First-principles data

Formula  Space group  Theory  Result
CaV2B6  Immm, orthorhombic  hybrid DFT (HSE06)  unit cell volume 171.5 Å³; number of atoms in the cell 18
Sr6Ti5O14(O2)2  P21/c, monoclinic  r2SCAN+U  volume of the unit cell (58 atoms) 709.9 Å³
NiRu  P4/mmm, tetragonal  DFT-PBE  unit cell volume (Z = 1) 24.77 Å³
Hf2Pt3  I4/mmm, tetragonal  DFT (r2SCAN)  unit-cell volume (10 atoms) 176.1 Å³
Zn8B12O25  P-43m, cubic  r2SCAN+rVV10  unit-cell volume 404.6 Å³; number of formula units Z 1; volume per atom 8.990 Å³
BaMnO3  P63mc, hexagonal  DFT-PBEsol  unit cell volume (Z = 2) 130.9 Å³
ZnCd3Cl6Br2  P3m1  PBE+D3(BJ)  unit cell volume 301.0 Å³; number of formula units Z 1
Ti4SnO10  P-1  DFT (r2SCAN)  cell volume V (Z = 2) 323.4 Å³; volume per atom 10.78 Å³
HgBe2S2Te  P3m1, trigonal  DFT-PBEsol  cell volume V 236.6 Å³; number of atoms in the cell 12; volume per atom 19.72 Å³
Zr6AuSn  Pm-3, cubic  r2SCAN+D3(BJ)+SOC  cell volume 168.8 Å³; number of atoms in the cell 8; volume per atom 21.10 Å³
Na3CuGeSi3  Pmn21, orthorhombic  DFT (r2SCAN)  volume of the unit cell (Z = 2) 340.0 Å³; volume per atom 21.25 Å³
Ba2HfZrP4  P2/m, monoclinic  BLYP  unit cell volume 210.2 Å³; number of atoms in the cell 8
Cd2STe  P3m1, trigonal  CHGNet 0.3.0 (machine-learned potential)  unit cell volume 246.3 Å³; number of formula units Z 2
Cd2PI  Pna21  DFT (r2SCAN)  unit cell volume (16 atoms) 517.1 Å³; volume per atom 32.32 Å³
Hg3Cd3SSe5  P3m1, trigonal  DFT (r2SCAN)  unit cell volume 344.7 Å³; number of atoms in the cell 12
Li4Au2InSn  I-42d, tetragonal  DFT (r2SCAN)  unit cell volume 544.0 Å³; number of formula units Z 4